At the Stillinger-Weber (force field) level, hexagonal CdTe shows a cell volume of 135.9 Å³ and a number of formula units Z of 2.

At the N12 level, ZnMg$_3$O$_4$ (space group Pm$\bar{3}$m) shows a volume of the conventional unit cell of 73.75 Å³, a number of formula units Z of 1 and a volume per atom of 9.218 Å³.

According to r²SCAN, K$_3$YB$_2$O$_6$ (space group Pnnm) has a volume of the unit cell of 352.3 Å³ and a number of formula units Z of 2.

According to GGA-PBE, GeSi$_2$ (space group I$\bar{4}$m2) has a volume of the unit cell (Z = 4) of 256.7 Å³.

At the r²SCAN level, LiAg2Cd (space group Fm-3m) shows a volume of the conventional unit cell (16 atoms) of 280.0 Å³.

According to MACE-MPA-0 (machine-learned potential), Cd7Se6Te (space group R3m) has a volume of the conventional unit cell (hexagonal axes) of 1310 Å³, a number of formula units Z of 3 and a volume per atom of 31.19 Å³.

At the GGA-PBEsol level, Ag2H2F5 (space group Immm) shows a cell volume of 234.8 Å³ and a number of atoms in the cell of 18.

According to GGA-PBE, Ni5B (space group I4/mmm) has a unit cell volume (Z = 2) of 125.8 Å³.

According to HSE, CoFeF6 (space group P21/c) has a cell volume V (Z = 2) of 215.4 Å³.

At the r²SCAN level, LuRu6P4 (space group P-6m2) shows a unit-cell volume (Z = 1) of 151.9 Å³ and a volume per atom of 13.81 Å³.

At the PET-OMAD-S+D3(BJ) (machine-learned potential) level, MoWS$_4$ (space group Cm) shows a unit cell volume (24 atoms) of 391.5 Å³.

According to MS-PBEl, RhPtMo$_2$ (space group Cmmm) has a unit-cell volume (Z = 2) of 117.5 Å³.

At the GGA-PBEsol level, tetragonal V$_2$ZnO$_4$ shows a unit cell volume (Z = 4) of 287.1 Å³.

At the r²SCAN level, phenakite (Be$_2$SiO$_4$) shows a unit cell volume (hexagonal axes, 126 atoms) of 1108 Å³.

At the PET-OMat (a learned potential that was trained on PBE), at its own relaxed structure and not DFT's level, pyrite-type MnTe$_2$ shows a unit cell volume (12 atoms) of 257.4 Å³.

According to CHGNet 0.3.0 (machine-learned potential), δ-HfN has a volume of the unit cell of 93.11 Å³ and a number of atoms in the cell of 8.